compound & symmetry & theory & V$_{0}$ (RPA) [Å^3/atom] \\
\hline
Ag$_{2}$ZnSiTe$_{4}$ & I-4 & the RPA on the volume (on r2SCAN's orbitals) & 29.62 \\